{"formula": "PtAl₂ (C₁) structure at a richness in aluminum of 0.8", "xc": "VASP (PBEsol)", "share of {100} facets [%]": 17.2, "share of the leading facets [%]": 69.2, "spread of the work function [meV]": 159, "mean surface stress [N/m]": -0.450}
{"formula": "CdAlS₂", "sg": "C2/m", "xc": "r2SCAN+D4", "formation energy [eV/atom]": -0.9}
{"formula": "RbTlSe", "sg": "Pnma", "xc": "r2SCAN+rVV10", "formation energy [eV/atom]": -0.9}
{"formula": "ordered Ge₀.₅Si₀.₅O₂", "sg": "F222", "xc": "DFT (PBEsol)", "static dielectric constant": 11}
{"formula": "K6MgO4", "sg": "P63mc", "xc": "hybrid DFT (HSE06)", "calculated band gap [eV]": 3.1}
{"formula": "Ta₂Mo₃", "sg": "R3̄m", "xc": "DFT (r2SCAN)", "formation energy [eV/atom]": -0.2}
{"formula": "Yb₃SnO", "sg": "Pm3̄m", "xc": "DFT (PBEsol)", "remark": "doubtful", "formation energy [eV/atom]": -1.9}
{"formula": "Hf₂Ni₃Si", "sg": "P6₃/mmc", "xc": "DFT (r2SCAN)", "formation energy [eV/atom]": -0.7}
{"formula": "Ag₂CuPtO₄", "sg": "P2/m", "xc": "DFT (r2SCAN)", "magnetic moment [μB/atom]": 0.0}
{"formula": "NaIn₂Sn", "sg": "P4/mmm", "xc": "DFT (r2SCAN)", "volume [Å³/atom]": 25}
{"formula": "beta-brass (CuZn)", "sg": "Pm3̄m", "case": "at 4 GPa", "xc": "DFT (r2SCAN)", "density of states within about 0.2 eV of the Fermi level [states/eV per atom]": 0.232, "mean Fermi velocity [10⁵ m/s]": 14.07, "Drude plasma energy (mean over directions) [eV]": 9.979, "resistivity times mean free path, ρλ (mean over directions) [10⁻¹⁶ Ω m²]": 7.009}
{"formula": "SrLaGa", "sg": "Cmcm", "xc": "r2SCAN+rVV10", "density [g/cm³]": 4.50, "cohesive energy [eV/atom]": 3.48, "states at Fermi level [per eV per atom]": 1.028}
{"formula": "LiPd₂ScTe₂", "sg": "P4̄m2", "xc": "DFT (r2SCAN)", "calculated least direct gap [eV]": 0.52}
{"formula": "Na₄Br₃F", "sg": "Pm3̄m", "xc": "PET-OMAD-S (machine-learned potential)", "volume [Å³/atom]": 24}
{"formula": "PbFCl-type CaFCl", "xc": "DFT (PBEsol)", "lowest optical phonon at the zone centre (negative if imaginary) [cm⁻¹]": 140.6, "mean lattice thermal conductivity at 300 K [W/(m K)]": 3.425, "lattice thermal conductivity across the c axis at 300 K [W/(m K)]": 4.110, "lattice thermal conductivity along the c axis at 300 K [W/(m K)]": 2.055, "mean lattice thermal conductivity at 300 K with a single isotope of each element [W/(m K)]": 3.463}
{"formula": "K₂PtP₂", "sg": "Cmcm", "xc": "r2SCAN+rVV10", "magnetic moment [μB/atom]": 0.0}
{"formula": "KAuSe", "sg": "Cmcm", "xc": "HSE06+D3", "magnetic moment [μB/atom]": 0.0}
{"formula": "wurtzite BN", "case": "applied [112̄0]–[0001] shear of +0.75%", "xc": "non-SCC DFTB (tight binding)", "electron effective mass [m_e]": 0.72}
{"formula": "Cs₄InNbBr₁₂", "sg": "R3̄m", "case": "uniaxial [112̄0] strain of +0.8%", "xc": "DFT (PBEsol)", "calculated smallest direct gap [eV]": 0.500}
{"formula": "Al2BAs3", "sg": "I-4m2", "case": "-0.5% biaxial strain in the (110) plane", "xc": "PBEsol+D3(BJ)", "energy relative to the unstrained cell [meV/atom]": 0.415, "mean in-plane stress, positive in tension [GPa]": -0.697}
{"formula": "Cd₃AsI₃", "sg": "Pmm2", "xc": "perturbation theory for the dielectric response (r2SCAN)", "electronic permittivity behind the polarons": 5.47}
{"formula": "PbNiCo₃O₈", "sg": "C2/m", "xc": "r2SCAN+U", "largest atomic moment [μB]": 1.62, "magnetisation [T]": 0.00, "lead of parallel spins over the best other order [meV per magnetic atom]": -22}
{"formula": "ordered SnS₁.₅Se₀.₅", "sg": "Cm", "case": "nanosheet, 2 ML", "xc": "PET-OMAD-S+D3(BJ) (machine-learned potential)", "cleavage energy [J/m2]": 0.5}
{"formula": "Cu₃InGa₂O₆", "sg": "C2/m", "xc": "B3LYP", "calculated band gap [eV]": 2.5}